{"compound": "CdZnHg2STe3", "space_group": "Amm2", "method": "rev-vdW-DF2", "volume of the conventional unit cell [Å³]": 515.7, "number of formula units Z": 2}
{"compound": "SrSe2", "space_group": "C2/m", "method": "r2SCAN", "volume of the conventional unit cell [Å³]": 169.2, "number of atoms in the cell": 6, "volume per atom [Å³]": 28.20}
{"compound": "TaW2MoAs4", "space_group": "Amm2", "method": "r2SCAN+SOC", "volume of the conventional unit cell (16 atoms) [Å³]": 263.2, "volume per atom [Å³]": 16.45}
{"compound": "RhCu", "space_group": "P-6m2", "method": "PBEsol", "volume of the conventional unit cell (Z = 1) [Å³]": 25.38}
{"compound": "calcium magnesium silicide", "space_group": "F-43m", "method": "PBEsol", "volume of the conventional unit cell [Å³]": 299.0, "number of atoms in the cell": 12}
{"compound": "Ta2VBi", "space_group": "P4_2/mmc", "method": "r2SCAN+rVV10", "volume of the conventional unit cell [Å³]": 144.4, "number of formula units Z": 2, "volume per atom [Å³]": 18.05}
{"compound": "BaCaAg3", "space_group": "Cmcm", "method": "PBEsol", "volume of the conventional unit cell [Å³]": 545.6, "number of formula units Z": 4}
{"compound": "Tl2TcClF5", "space_group": "I4mm", "method": "r2SCAN", "volume of the conventional unit cell (18 atoms) [Å³]": 349.4}
{"compound": "Ga5P2As3", "space_group": "R3m", "method": "PBEsol", "volume of the conventional unit cell (hexagonal axes) [Å³]": 648.5, "number of formula units Z": 3, "volume per atom [Å³]": 21.62}
{"compound": "GeSi2O6", "space_group": "C222", "method": "LDA", "volume of the conventional unit cell (Z = 2) [Å³]": 255.4}
{"compound": "Ir2CuZn3", "space_group": "P2/m", "method": "vdW-DF-C09", "volume of the conventional unit cell [Å³]": 79.08, "number of atoms in the cell": 6, "volume per atom [Å³]": 13.18}
{"compound": "rock salt zirconium mononitride", "space_group": "Fm-3m", "method": "r2SCAN+rVV10", "volume of the conventional unit cell (Z = 4) [Å³]": 96.12}
{"compound": "HfSnO4", "space_group": "P2/c", "method": "PET-OMat-S (machine-learned potential)", "volume of the conventional unit cell [Å³]": 170.5, "number of formula units Z": 2}
{"compound": "double perovskite La2NiRuO6", "method": "r2SCAN", "volume of the conventional unit cell [Å³]": 245.2, "number of atoms in the cell": 20}
{"compound": "CoCrO3", "space_group": "R32", "method": "PBE", "volume of the conventional unit cell (hexagonal axes, 30 atoms) [Å³]": 276.3}
{"compound": "In2GaSb3", "space_group": "P3m1", "method": "PET-OMat-S (machine-learned potential)", "volume of the conventional unit cell [Å³]": 206.5, "number of formula units Z": 1}